r2SCAN meta-GGA run on Al4Pt2Ti (R-3m) finished: log-log slope of magnetic moment versus volume = 1.44, bulk modulus of elasticity = 155 GPa
r2SCAN meta-GGA run on Al5Mn (P-62m) finished: log-log slope of magnetic moment versus volume = 2.21, bulk modulus of elasticity = 80.6 GPa
r2SCAN meta-GGA run on DySiTi (P4/nmm) (remark: 4f moments left out) finished: log-log slope of magnetic moment versus volume = 0.46, bulk modulus of elasticity = 94.9 GPa
r2SCAN meta-GGA run on MnPdRhSn (I-4m2) finished: log-log slope of magnetic moment versus volume = 0.33, bulk modulus of elasticity = 161 GPa
r2SCAN meta-GGA run on Co4CrNi (P4/mmm) finished: log-log slope of magnetic moment versus volume = 0.71, bulk modulus of elasticity = 216 GPa
r2SCAN meta-GGA run on AlB2-type B2Gd finished: log-log slope of magnetic moment versus volume = -0.02, bulk modulus of elasticity = 149 GPa
r2SCAN meta-GGA run on CoCu3Pt12 (P4/mmm) finished: log-log slope of magnetic moment versus volume = 0.36, bulk modulus of elasticity = 245 GPa
r2SCAN meta-GGA run on Al5Fe6 (C2/m) finished: log-log slope of magnetic moment versus volume = 0.77, bulk modulus of elasticity = 138 GPa
r2SCAN+rVV10 run on ZrTi2Te4 (C2/m) finished: log-log slope of magnetic moment versus volume = 2.56, bulk modulus of elasticity = 53.9 GPa
r2SCAN meta-GGA run on FeGe4La2Zn2 (I4/mmm) finished: log-log slope of magnetic moment versus volume = 0.75, bulk modulus of elasticity = 78.2 GPa
r2SCAN meta-GGA run on AlFe2Zn (P4/mmm) finished: log-log slope of magnetic moment versus volume = 0.70, bulk modulus of elasticity = 137 GPa
r2SCAN meta-GGA run on Mn2NiN (P63/mmc) finished: log-log slope of magnetic moment versus volume = 0.69, bulk modulus of elasticity = 150 GPa
r2SCAN meta-GGA run on Al2O9Sr3Zr (P-3m1) finished: log-log slope of magnetic moment versus volume = 0.27, bulk modulus of elasticity = 161 GPa
r2SCAN meta-GGA run on TiW (P2_1/m) finished: log-log slope of magnetic moment versus volume = 5.13, bulk modulus of elasticity = 188 GPa
r2SCAN meta-GGA run on B2MnV (Amm2) finished: log-log slope of magnetic moment versus volume = 2.47, bulk modulus of elasticity = 229 GPa
r2SCAN meta-GGA run on CoGaV2 (Immm) finished: log-log slope of magnetic moment versus volume = 2.38, bulk modulus of elasticity = 171 GPa